[r²SCAN+rVV10] Zr3CsF13 [R-3m]: unit cell volume (hexagonal axes) = 1748 Å³, number of atoms in the cell = 102, volume per atom = 17.14 Å³
[GGA-PBEsol] Y2IrNiZn [Imm2]: unit cell volume (Z = 2) = 186.6 Å³
[r²SCAN+rVV10] CdLiAsS4 [I-4]: unit cell volume = 334.7 Å³, number of formula units Z = 2
[GGA-PBEsol] In4Ta6Ti4Cs [P4/mmm]: unit cell volume (15 atoms) = 347.4 Å³, volume per atom = 23.16 Å³
[r²SCAN] TiMoInC [P63mc]: unit cell volume = 117.1 Å³, number of atoms in the cell = 8
[r²SCAN] CoMo2S4 [C2/c]: unit cell volume (56 atoms) = 899.9 Å³
[GGA-PBEsol] Cd2Zr3O8 [C2/m]: unit cell volume (Z = 2) = 365.8 Å³
[r²SCAN] In2NiTe4 [I4/m]: unit cell volume (Z = 2) = 459.6 Å³
[PET-OMat-S (machine-learned potential)] ZnCu3Sc2 [P-3m1]: unit cell volume (Z = 1) = 94.40 Å³
[WC] Cu3Ge [Pm-3m]: unit cell volume = 48.94 Å³, number of formula units Z = 1
[CHGNet 0.3.0 (machine-learned potential)] Cr2S3 (chromium sesquisulfide) [R-3]: unit cell volume (hexagonal axes, 30 atoms) = 525.2 Å³
[GGA-PBE] LiI [Fm-3m]: unit cell volume (8 atoms) = 217.9 Å³, volume per atom = 27.24 Å³
[TPSS] Sb [Pm-3m]: unit cell volume = 29.64 Å³, number of atoms in the cell = 1, volume per atom = 29.64 Å³
[r²SCAN+D3(BJ)-ATM+SOC] TaW4Mo [P-3m1]: unit cell volume = 96.24 Å³, number of formula units Z = 1
[r²SCAN] Ni2MoTa3B4 [Amm2]: unit cell volume (Z = 2) = 217.8 Å³
[r²SCAN+rVV10] IrPbAg2Br8 [P2/m]: unit cell volume = 335.5 Å³, number of formula units Z = 1
[PET-OMat (a learned potential that was trained on PBE), at its own relaxed structure and not DFT's] B20 cobalt monosilicide [P213]: unit cell volume (8 atoms) = 86.88 Å³
[MACE-MPA-0 (machine-learned potential)] CsCaI3 [Cmcm]: unit cell volume (20 atoms) = 921.1 Å³
[PET-OMat-S (machine-learned potential)] PtSe2 (platinum diselenide) [Pnnm]: unit cell volume (Z = 2) = 127.7 Å³
[GGA-PBE] rock-salt rubidium bromide: unit cell volume (8 atoms) = 345.7 Å³
[GGA-PBEsol] NaTl-type ZnLi [Fd-3m]: unit cell volume (Z = 8) = 222.1 Å³
[r²SCAN] VO(BO3) [P3]: unit cell volume (6 atoms) = 109.9 Å³
[r²SCAN+rVV10] Bi2MgTiO6 (bismuth magnesium titanate) [Pc]: unit cell volume = 244.8 Å³, number of formula units Z = 2
[r²SCAN] Ag6AuCuSc4 [I4mm]: unit cell volume = 434.3 Å³, number of atoms in the cell = 24
[r²SCAN] Al2Co5GeB2 [P4/mbm]: unit cell volume = 201.0 Å³, number of formula units Z = 2
[GGA-PBEsol] Ga3AlN3As [R3m]: unit cell volume (hexagonal axes) = 326.2 Å³, number of formula units Z = 3
[GGA-PBEsol] NaSnH [P21/m]: unit cell volume (6 atoms) = 124.7 Å³
[r²SCAN+rVV10] CuCeNa2Cl8 [P-1]: unit cell volume = 301.9 Å³, number of formula units Z = 1
[GGA-PBEsol] beta′-CdAg: unit cell volume (Z = 1) = 36.26 Å³
[r²SCAN] GaIrMn [I-4m2]: unit cell volume (6 atoms) = 101.6 Å³
[GGA-PBE] NiTmP [P63/mmc]: unit cell volume = 196.2 Å³, number of formula units Z = 4
[r²SCAN] Ga5Sc4Ba [P4/mmm]: unit cell volume (10 atoms) = 210.3 Å³